{"compound": "SnIn₃Ni", "space_group": "#12", "method": "r2SCAN", "ħω_p (intraband, unscreened) [eV]": 5.71, "minimum unscreened plasma energy over polarizations [eV]": 5.51, "lowest-energy plasmon [eV]": 12.12, "plasmonic figure of merit −ε′/ε″ at 633 nm": 0.69, "fraction of incident sunlight absorbed by an opaque specimen [%]": 25, "T_vis of a 10 nm film [%]": 15}
{"compound": "GaNiSr", "space_group": "#12", "method": "r2SCAN", "product of resistivity and electron mean free path along the least favourable axis [×10⁻¹⁶ Ω m²]": 29.9}
{"compound": "RhCuSr₂O₆", "space_group": "#87", "method": "r2SCAN", "plasma frequency [eV]": 2.00, "Fermi velocity vF (rms) [×10⁵ m/s]": 3.05, "electrical resistivity times electron MFP [×10⁻¹⁶ Ω m²]": 43.4, "plasma frequency along the direction where it is lowest [eV]": 1.71, "plasma frequency along the direction where it is highest [eV]": 2.47, "figure of merit ρλ along the optimal transport axis [×10⁻¹⁶ Ω m²]": 33.4}
{"compound": "Cu2NpCl6", "space_group": "P21/c", "method": "r²SCAN+rVV10", "net spin moment [μ_B/atom]": 0.3}
{"compound": "LaLi₆As₃", "space_group": "#157", "method": "r2SCAN", "formation energy from the elements [eV per atom]": -1.0}
{"compound": "Sn₂InFe₃", "space_group": "#191", "method": "r2SCAN", "d(log moment)/d(log volume)": 0.92, "bulk modulus B [GPa]": 97.4}
{"compound": "Ca(OH)2", "space_group": "P-3m1", "method": "r²SCAN and r²SCAN+rVV10", "maximum polar-mode LO frequency ωLO [cm^-1]": 3803}
{"compound": "SnSiO₄", "space_group": "#31", "method": "DD-RSH-CAM", "computed band gap [eV]": 5.7}
{"compound": "Ga₂Co₃Gd", "space_group": "#191", "method": "r2SCAN", "rigidity modulus [GPa]": 49}
{"compound": "InPd₆Sb", "space_group": "#123", "method": "HSE06", "computed band gap [eV]": 0.0}
{"compound": "Zn₄Te₃S", "space_group": "#31", "system": "(110) slab", "method": "r2SCAN", "surface IP [eV]": 5.7}
{"compound": "Cu₃PS₄ (copper thiophosphate)", "space_group": "#31", "system": "S interstitial (Sᵢ), in the growth limit that most favours this defect", "method": "r²SCAN with HSE06 band edges", "remark": "further charges may be stable", "E_form at the VBM (q = 0) [eV]": 2.60, "E_form at the VBM (q = -1) [eV]": 4.03}
{"compound": "InSbO₄ (indium antimonate)", "space_group": "#65", "method": "r²SCAN+rVV10 with independent particles and HSE06's gap, at long wavelengths", "long-wavelength birefringence in the independent-particle approximation": 0.107, "independent-particle refractive index in the long-wavelength limit": 1.95}
{"compound": "HSbS₂", "space_group": "#2", "system": "neutral vacant Sb site (VSb), supercell of 32 atoms", "method": "DD-RSH-CAM", "M_tot per cell [μ_B]": 1, "largest atomic spin magnetic moment [μ_B]": 0.185}
{"compound": "Al₄NP₂As", "space_group": "#160", "method": "PBEsol", "wavenumber of the lowest-lying optical phonon at the Brillouin zone centre (negative if imaginary) [cm^-1]": 66.36}
{"compound": "Zn₉Rh₂Sr₃", "space_group": "#71", "method": "r2SCAN", "minimum Zn–Zn interatomic distance [Å]": 2.54, "first-neighbor distance r(Rh–Zn) [Å]": 2.61, "first-neighbor distance r(Sr–Zn) [Å]": 3.08, "first-neighbor distance r(Sr–Rh) [Å]": 3.20}
{"compound": "Te2O3F2", "space_group": "P-1", "system": "-1% biaxial strain in the (001) plane", "method": "RS-DDH", "computed band gap [eV]": 5.4}
{"compound": "hexagonal WS₂(0001) on top of monoclinic In₂Si₂O₇(110)", "method": "r²SCAN+rVV10", "W_sep [J/m²]": 0.341, "shortest nearest-neighbor distance across the interface [Å]": 2.86, "dipole potential step across the interface [eV]": -0.320}
{"compound": "SmRhBi", "space_group": "Pnma", "method": "r2SCAN", "electric field gradient Vzz at Rh [×10²¹ V/m²]": 3.39, "ηQ(Rh)": 0.74, "electric field gradient Vzz at Bi [×10²¹ V/m²]": 19.2, "ηQ(Bi)": 0.10, "magnitude of the Bi quadrupole coupling constant [MHz]": 196, "highest-frequency Bi NQR line [MHz]": 32.6}
{"compound": "TaGaMg₂N₄", "space_group": "#31", "method": "r2SCAN", "K/G": 2.17, "vl [km/s]": 6.42, "transverse acoustic velocity [km/s]": 3.43, "average sound speed v_avg [km/s]": 3.83, "Debye temperature θD [K]": 490, "minimum lattice thermal conductivity [W m⁻¹ K⁻¹]": 1.4}
{"compound": "Mg3Ti3In2", "space_group": "Amm2", "method": "optB88-vdW", "density of states within about 0.2 eV of the Fermi energy [states/eV per atom]": 0.778}
{"compound": "La₄As₂TeSe", "space_group": "#10", "method": "r²SCAN+rVV10", "44 component of the elastic stiffness tensor in Voigt notation [GPa]": 56.7, "55 component of the elastic stiffness tensor in Voigt notation [GPa]": 56.9, "66 component of the elastic stiffness tensor in Voigt notation [GPa]": 41.5, "15 component of the elastic stiffness tensor in Voigt notation [GPa]": -23.9, "25 component of the elastic stiffness tensor in Voigt notation [GPa]": 23.5, "35 component of the elastic stiffness tensor in Voigt notation [GPa]": 0.2}
{"compound": "LuLi₃I₆", "space_group": "#5", "method": "r²SCAN+SOC", "valence-band spin-splitting energy [meV]": 0.00, "conduction-band spin splitting Δc [meV]": 3, "linear spin-splitting coefficient of the conduction band [eV Å]": 0.07}
{"compound": "ZrSe₂ (zirconium diselenide)", "space_group": "#166", "system": "(0001) biaxial strain, ε = -0.75%", "method": "BEEF-vdW", "volume per atom [Å^3/atom]": 28}